## AsAuO$_2$Ti$_4$ (space group P$\bar{6}$m2, #187)
r²SCAN+rVV10 results
average DOS within approximately ±0.2 eV of the Fermi level: 0.439 states/eV per atom

## MnFe4PtNi4 (space group P4mm), (110) surface, 7.2 Å film
PBEsol results
average DOS within approximately ±0.2 eV of the Fermi level: 1.070 states/eV per atom
spin polarization around the Fermi energy: -50.78 %
max. atomic spin moment m$_s$: 3.970 μ_B

## MAX-phase InNZr$_2$, under +6.75% shear between [0001] and [1$\bar{1}$00]
LDA results
average DOS within approximately ±0.2 eV of the Fermi level: 0.425 states/eV per atom

## Pt$_3$Rh (space group Cmmm, #65)
PBEsol results
average DOS within approximately ±0.2 eV of the Fermi level: 1.814 states/eV per atom
Fermi-surface average of v$_F$: 3.417 10⁵ m/s
intraband plasma frequency ω$_p$ (isotropic average): 7.953 eV
direction-averaged ρλ: 3.635 10⁻¹⁶ Ω m²

## Ge2TeSe6 (space group C2/m), +0.8% biaxial strain in the (010) plane
LDA results
average DOS within approximately ±0.2 eV of the Fermi level: 0.170 states/eV per atom

## CGe$_4$Si (space group P3m1, #156), external pressure of 15 GPa
r2SCAN results
average DOS within approximately ±0.2 eV of the Fermi level: 0.152 states/eV per atom

## Al$_2$Rh$_2$Y (space group I4/mmm, #139)
r2SCAN results
average DOS within approximately ±0.2 eV of the Fermi level: 0.474 states/eV per atom
G$_H$: 28.29 GPa
E$_{VRH}$: 79.14 GPa
C$_{11}$: 153.9 GPa
C$_{12}$: 103.5 GPa
C$_{13}$: 124.5 GPa

## B19 PdTi, under uniaxial strain of -1% in the [001] direction
r2SCAN results
average DOS within approximately ±0.2 eV of the Fermi level: 1.080 states/eV per atom
Fermi-surface average of v$_F$: 3.180 10⁵ m/s
E(ε) − E(0): 0.931 meV atom⁻¹
uniaxial stress σ (positive in tension): -1.725 GPa